Calculated properties

| Compound | Method | AFQMC correction to E_coh [eV atom⁻¹] |
|---|---|---|
| ilmenite-type MgGeO3 | AFQMC on cohesion (against r2SCAN) | 0.01 |